{"formula": "Ba2MgF6", "sg": "#164", "xc": "SevenNet-0+D3(BJ) (machine-learned potential)", "lowest zone-center optical phonon frequency (negative if imaginary) [cm⁻¹]": -41.91}
{"formula": "FeCuGa2", "sg": "P4/mmm", "case": "+2.4% uniaxial strain along [001], other dimensions held", "xc": "DFT-PBEsol", "mean nearest-neighbour (NN) spacing [Å]": 2.564, "shortest center-to-vertex distance in the Fe coordination polyhedron [Å]": 2.564, "distance from iron to the furthest atom in its first coordination sphere [Å]": 2.784}
{"formula": "orthorhombic tantalum(V) nitride", "case": "In-on-Ta substitution, 8f site at (0, 0.13, 0.56), in equilibrium with the host's decomposition products", "xc": "r2SCAN with HSE06 band edges", "formation energy with the Fermi level at midgap [eV]": 4.31}
{"formula": "W4Tc(10-10)", "sg": "#166", "xc": "DFT-r2SCAN", "surface energy γ [J/m^2]": 3.45}